Calculated properties

We ran PBEsol on Br4I2K2LiSc (I4/m) and found that its unit cell volume is 617.0 Å³, its number of atoms in the cell is 20 and its volume per atom is 30.85 Å³. When Ca3CuNa2Sb3 (Amm2) is calculated with HSE06, the unit cell volume is 484.2 Å³ and the number of formula units Z is 2. We ran PBEsol on Au2PdTa3 (P4/mmm) and found that its unit cell volume (6 atoms) is 99.28 Å³. We ran PBEsol on copper (Cu) (Fm-3m) and found that its unit cell volume is 45.59 Å³, its number of atoms in the cell is 4 and its volume per atom is 11.40 Å³.